r²SCAN gives Mg2HgS3 in Cmc2_1 a modulus of rigidity of 19 GPa and an elastic modulus of 50 GPa.

r²SCAN gives W2Co3Ni3 in R32 a modulus of rigidity of 69.1 GPa, an elastic modulus of 189 GPa, a Poisson's ratio (μ) of 0.37, a D_calc of 12.8 g/cm³, a bulk modulus of 244 GPa and a universal anisotropy index (5G_V/GR + KV/KR − 6) of 2.1.

r²SCAN+U gives VSb2O5 in Pnma a modulus of rigidity of 24.7 GPa, an elastic modulus of 56.7 GPa, a Poisson's ratio (μ) of 0.15, a D_calc of 5.16 g/cm³, a bulk modulus of 23.6 GPa and a universal anisotropy index (5G_V/GR + KV/KR − 6) of 2.6. Experimentally, it has a density of 5.26 g/cm³ (stibivanite-2O, calculated from X-ray cell).

r²SCAN gives YPd6Ga in P4/mmm a modulus of rigidity of 46.5 GPa, an elastic modulus of 127 GPa, a Poisson's ratio (μ) of 0.36, a D_calc of 10.4 g/cm³, a bulk modulus of 153 GPa and a universal anisotropy index (5G_V/GR + KV/KR − 6) of 1.4.

r²SCAN gives CrSbS2 in R-3m a modulus of rigidity of 25.7 GPa, an elastic modulus of 69.5 GPa, a Poisson's ratio (μ) of 0.35, a D_calc of 4.70 g/cm³, a bulk modulus of 75.6 GPa and a universal anisotropy index (5G_V/GR + KV/KR − 6) of 4.4.

r²SCAN predicts that Sn4P3 (tetratin triphosphide) in R-3m has a modulus of rigidity of 41 GPa and an elastic modulus of 98 GPa.

r²SCAN predicts that ThUC2 in R-3m has a modulus of rigidity of 74 GPa and an elastic modulus of 189 GPa.

r²SCAN predicts that BaSr3Be4F16 in P-4 has a modulus of rigidity of 30 GPa and an elastic modulus of 79 GPa.

r²SCAN gives Cu3Hg in P6_3/mmc a modulus of rigidity of 34.9 GPa and an elastic modulus of 96.2 GPa.

r²SCAN gives Pd2Cu5Au in I4/mmm a modulus of rigidity of 53.7 GPa, an elastic modulus of 146 GPa, a Poisson's ratio (μ) of 0.35, a D_calc of 11.4 g/cm³, a bulk modulus of 167 GPa and a universal anisotropy index (5G_V/GR + KV/KR − 6) of 1.6.

r²SCAN predicts that SrCa2Ti2O7 in I4/mmm has a modulus of rigidity of 99.5 GPa, an elastic modulus of 249 GPa, a Poisson's ratio (μ) of 0.25, a D_calc of 4.25 g/cm³, a bulk modulus of 165 GPa and a universal anisotropy index (5G_V/GR + KV/KR − 6) of 0.03.

r²SCAN+rVV10 predicts that C7H8BrCuNO in P-1 has a modulus of rigidity of 6.2 GPa, an elastic modulus of 16.3 GPa, a Poisson's ratio (μ) of 0.31, a D_calc of 2.28 g/cm³, a bulk modulus of 13.3 GPa and a universal anisotropy index (5G_V/GR + KV/KR − 6) of 3.1.

r²SCAN gives YNi5Zn7 in Imm2 a modulus of rigidity of 55.2 GPa, an elastic modulus of 145 GPa, a Poisson's ratio (μ) of 0.32, a D_calc of 7.99 g/cm³, a bulk modulus of 132 GPa and a universal anisotropy index (5G_V/GR + KV/KR − 6) of 0.93.

r²SCAN+U predicts that Fe2O2(TeO3) in P2_1/c has a modulus of rigidity of 57.9 GPa, an elastic modulus of 146 GPa, a Poisson's ratio (μ) of 0.26, a D_calc of 5.25 g/cm³, a bulk modulus of 102 GPa and a universal anisotropy index (5G_V/GR + KV/KR − 6) of 0.26.

r²SCAN+rVV10 predicts that In4As3S in I-42m has a modulus of rigidity of 12 GPa and an elastic modulus of 34 GPa.

r²SCAN gives Ti4SiC3 MAX phase a modulus of rigidity of 161 GPa and an elastic modulus of 384 GPa.